First-principles data

## AgBaRhSn2 (I-4m2, no. 119)
r2SCAN meta-GGA results
cell volume V (10 atoms): 256.6 Å³
volume per atom: 25.66 Å³

## Mo2RuW (Fm-3m, no. 225)
r2SCAN meta-GGA results
cell volume V: 244.4 Å³
number of formula units Z: 4

## CNbTa (Pmc2_1, no. 26)
HSE06 hybrid DFT results
cell volume V: 165.3 Å³
number of atoms in the cell: 12
volume per atom: 13.77 Å³

## AlTa (P-6m2, no. 187)
rSCAN results
cell volume V: 34.12 Å³
number of atoms in the cell: 2

## monoclinic indium(II) selenide
PBE+D3(BJ) results
cell volume V (8 atoms): 205.9 Å³

## C28H36S2 (P-1, no. 2)
r²SCAN+rVV10 results
cell volume V (Z = 1): 554.4 Å³

## B2Hf3Ni (Amm2, no. 38)
DFT (PBE) results
cell volume V: 169.2 Å³
number of formula units Z: 2
volume per atom: 14.10 Å³

## As4Cs4NiPt (Amm2, no. 38)
r2SCAN meta-GGA results
cell volume V: 1336 Å³
number of formula units Z: 4

## MnCl2 (C2/m)
rev-vdW-DF2 results
cell volume V (Z = 2): 132.8 Å³
volume per atom: 22.14 Å³

## N4NbTi2Zr (Pmm2, no. 25)
r2SCAN meta-GGA results
cell volume V (Z = 1): 83.38 Å³

## NiRu3Si8 (Cmmm, no. 65)
DFT (PBEsol) results
cell volume V (24 atoms): 344.3 Å³

## YInN2 (R-3m)
r2SCAN meta-GGA results
cell volume V (hexagonal axes): 163.0 Å³
number of atoms in the cell: 12

## tetragonal perovskite potassium metaniobate
r2SCAN meta-GGA results
cell volume V: 64.86 Å³
number of formula units Z: 1

## FeLi2NiO4 (I-4m2, no. 119)
MACE-MPA-0 (machine-learned potential) results
cell volume V (16 atoms): 147.4 Å³
volume per atom: 9.210 Å³

## C2Ge3La2SiW4 (I4mm, no. 107)
mBEEF results
cell volume V: 394.6 Å³
number of formula units Z: 2
volume per atom: 16.44 Å³

## ε-Cu3Sn (Pmmn)
DFT (PBEsol) results
cell volume V (Z = 2): 110.8 Å³

## Ba2S2Se2Zr (I4/mmm, no. 139)
r²SCAN+rVV10 results
cell volume V (Z = 2): 405.0 Å³

## NdCu2Ge2 (I4/mmm)
MACE-MPA-0 (machine-learned potential) results
cell volume V (Z = 2): 178.2 Å³
volume per atom: 17.82 Å³

## C4TaTi7 (R3m, no. 160)
DFT-LDA results
cell volume V (hexagonal axes, 36 atoms): 459.9 Å³

## La2Mg5Si3 (P4mm, no. 99)
WC results
cell volume V: 223.2 Å³
number of atoms in the cell: 10

## Sr4In2Ga (R-3m)
r2SCAN meta-GGA results
cell volume V (hexagonal axes, Z = 3): 776.7 Å³

## PbSb2O6 (P-31m)
DFT (PBEsol) results
cell volume V: 131.3 Å³
number of atoms in the cell: 9

## AsBaMnP (I4/mmm, no. 139)
SevenNet-0 (machine-learned potential) results
cell volume V: 360.6 Å³
number of atoms in the cell: 16
volume per atom: 22.54 Å³

## CsRbSnF6 (P3m1)
PET-MAD-S 1.6 (machine-learned potential) results
cell volume V: 162.4 Å³
number of formula units Z: 1

## Ta4Al3Ru (Im-3m)
DFT (PBE) results
cell volume V (Z = 2): 263.0 Å³

## AgCu2Sn (Cmcm, no. 63)
DFT (PBEsol) results
cell volume V (16 atoms): 245.1 Å³

## AgF6Hg2Na (R3, no. 146)
r²SCAN+rVV10 results
cell volume V (hexagonal axes): 423.9 Å³
number of atoms in the cell: 30
volume per atom: 14.13 Å³

## C2HfSb2Sc3 (P3m1, no. 156)
r2SCAN meta-GGA results
cell volume V: 142.4 Å³
number of atoms in the cell: 8

## AlGeMg6 (P4/mmm, no. 123)
DFT (PBEsol) results
cell volume V (8 atoms): 161.2 Å³

## KRe2S6 (Fd-3m, no. 227)
r²SCAN+rVV10 results
cell volume V (Z = 8): 1812 Å³
volume per atom: 25.16 Å³

## In3NPSb (P1, no. 1)
DFT (PBEsol) results
cell volume V (6 atoms): 143.9 Å³

## Al2BiSb (I-42d, no. 122)
SevenNet-l3i5 (machine-learned potential) results
cell volume V (Z = 4): 513.1 Å³
volume per atom: 32.07 Å³